Simulation summary

Task: estimate the DFT-r2SCAN result for Ta3Mo2Mn (Cmmm, no. 65).
Answer: abs. cross section per particle volume (small sphere in water, 400–700 nm) 11 μm²/μm³ and abs. cross section per particle volume (small sphere in water, 700–1350 nm) 5.0 μm²/μm³

Q: What does DFT-r2SCAN give for Ca5Ag2Ga (110) (I4/mcm, no. 140) (Ag-terminated, with Ca4Ag2 beneath)?
A: The work function φ is 3.30 eV.

Q: What does MS-B86bl give for Ga5AlN6 (Cmmm, no. 65)?
A: The calculated E_gap is 0.81 eV.

Q: What does DFT-r2SCAN give for the 121Sb Mössbauer spectrum of Ta6SnSb (Pm-3)?
A: The antimony isomer shift referenced to InSb is 3.73 mm/s and the Sb quadrupole coupling constant is 0.00 mm/s.

Task: estimate the r2SCAN+SOC result for FrRb2Br3 (P-3m1, no. 164) (remark: doubtful: it includes the strain energy of another functional's geometry).
Answer: formation energy per atom -2.06 eV atom⁻¹

Task: estimate the r2SCAN+rVV10 result for MgIrCl6 (C2).
Answer: ρλ figure of merit along the worst transport axis 84.8 ×10⁻¹⁶ Ω m² and transport spin polarization Pt -100 %

Task: estimate the r2SCAN+SOC result for holes in Cu2MoSe4 (I-42m, no. 121) (remark: The undoped crystal's own electrons and holes change the coefficient by 10 μV/K or more up to 10¹⁸ per cm³ at 900 K, and the second set's often at heavier doping and lower temperature too. Those values hang on the gap, and on giving electrons and holes the same relaxation time. r2SCAN usually makes a gap too narrow. HSE06 gives these bands a gap of 1.51 eV).
Answer: max. power factor/τ (T = 300 K) 13 ×10¹⁰ W/(m K² s), max. power factor/τ (T = 600 K) 33 ×10¹⁰ W/(m K² s) and max. power factor/τ (T = 900 K) 49 ×10¹⁰ W/(m K² s)

Q: What does DFT-r2SCAN give for Pd4Ag3Zn (I4/mmm, no. 139)?
A: The abs. cross section per particle volume (small sphere in water, 400–700 nm) is 21 μm²/μm³ and the abs. cross section per particle volume (small sphere in water, 700–1350 nm) is 5.3 μm²/μm³.

Task: estimate the r2SCAN+SOC result for holes in SrCuScS3 (Cmcm, no. 63) (remark: The undoped crystal's own electrons and holes change the coefficient by 10 μV/K or more up to 10¹⁸ per cm³ at 900 K, and the second set's often at heavier doping and lower temperature too. Those values hang on the gap, and on giving electrons and holes the same relaxation time. r2SCAN usually makes a gap too narrow).
Answer: maximum PF/τ at room temperature with a Seebeck coefficient of at least 100 μV/K in magnitude 7.1 ×10¹⁰ W/(m K² s)

Task: estimate the DFT-r2SCAN result for ZnBeS2 (Pna21, no. 33).
Answer: hole Fröhlich coupling constant 1.06, stabilisation energy of the hole polaron 56 meV, effective mass of the hole polaron 1.3 m_e and mean LO phonon frequency ωLO 53 meV

Task: estimate the r2SCAN+rVV10 result for C12H12BrP (C2/m).
Answer: density of states effective mass for electrons 3.0 m_e, CB effective density of states at room temperature 1.3e+20 cm^-3, CB1–CB2 separation 0.01 eV, effective hole mass 2.5 m_e, density-of-states mass md* for holes 6.9 m_e and effective density of states for holes at room temperature 4.5e+20 cm^-3

Task: estimate the HSE06+SOC result for holes in B1 lead sulfide.
Answer: thermopower S with 1e+18 carriers/cm³ at 600 K 225 μV/K, thermopower S with 1e+19 carriers/cm³ at 600 K 232 μV/K and thermopower S with 1e+20 carriers/cm³ at 600 K 105 μV/K